Calculated properties

r²SCAN gives YMoFe (space group No. 166) a resistivity times mean free path along worst axis of 42.5 ×10⁻¹⁶ Ω m² and a spin polarisation of current of 13 %. r²SCAN gives CrB-type strontium monosilicide a resistivity times mean free path along worst axis of 95.3 ×10⁻¹⁶ Ω m².